Calculated properties

Task: estimate the r2SCAN+rVV10 result for BaCO3(101)/Ba2HfS4(001).
Answer: work of separation 0.47 J/m², shortest distance across 2.72 Å and interface dipole -0.68 eV

Task: estimate the r2SCAN+rVV10 result for monoclinic MoO2(10-1)/YRh2(110).
Answer: work of separation 2.71 J/m², shortest distance across 2.12 Å and contact potential 2.76 eV

Q: What does r2SCAN+rVV10 give for F-43m GaAs(110) on P6322 CaTa4O11(11-20)?
A: The work of separation is 0.845 J/m², the shortest distance across is 1.91 Å and the interface dipole is 0.619 eV.

Q: What does r2SCAN+rVV10 give for Mo3Al2C(100)/TiN(100)?
A: The work of separation is 3.11 J/m², the shortest distance across is 2.00 Å and the contact potential is 1.39 eV.

Task: estimate the r2SCAN+rVV10 result for Sn(110)/Nb2Se3(10-1).
Answer: work of separation 0.65 J/m², shortest distance across 2.84 Å and contact potential -0.34 eV

Task: estimate the r2SCAN+rVV10 result for MgGeN2(010)/Ta3N5(110).
Answer: work of separation 1.73 J/m², shortest distance across 1.88 Å and interface dipole -0.303 eV

Q: What does r2SCAN+rVV10 give for ScSb(100)/InSe(0001) [P63/mmc] (remark: this method failed a lab check: work of separation)?
A: The work of separation is 0.27 J/m².

Q: What does r2SCAN+rVV10 give for NiSi(001)/CaIn2P2(0001) (remark: this method failed a lab check: work of separation)?
A: The work of separation is 1.96 J/m².

Task: estimate the r2SCAN+rVV10 result for R32 Ni3Se2(10-11) on P-4m2 InGaP2(100) [zincblende (110)] (remark: this method failed a lab check: work of separation).
Answer: work of separation 0.81 J/m²

Q: What does r2SCAN+rVV10 give for Ba3MgNb2O9(11-20)/Mg2Sn(110)?
A: The work of separation is 0.97 J/m², the shortest distance across is 1.95 Å and the interface dipole is -0.43 eV.

Task: estimate the r2SCAN+rVV10 result for hexagonal CdS(0001)A/Sb2Te3(0001).
Answer: work of separation 0.365 J/m², shortest distance across 3.15 Å and interface dipole 0.622 eV

Q: What does r2SCAN+rVV10 give for WN(0001)/SrHg(111)?
A: The work of separation is 3.07 J/m², the shortest distance across is 2.48 Å and the contact potential is 4.21 eV.

Q: What does r2SCAN+rVV10 give for α-W(111)/WN(0001), coincidence cell 2?
A: The work of separation is 6.51 J/m², the shortest distance across is 2.52 Å and the contact potential is -0.969 eV.

Task: estimate the r2SCAN+rVV10 result for YMg(100)/Cu(100).
Answer: work of separation 2.66 J/m², shortest distance across 2.59 Å and contact potential -1.52 eV

Q: What does r2SCAN+rVV10 give for Si(110)/Ba3P2O8(0001)?
A: The work of separation is 0.226 J/m², the shortest distance across is 3.55 Å and the interface dipole is 0.811 eV.

Q: What does r2SCAN+rVV10 give for TaSe3(001)/PdCoO2(01-12)?
A: The work of separation is 0.68 J/m², the shortest distance across is 2.45 Å and the contact potential is 0.68 eV.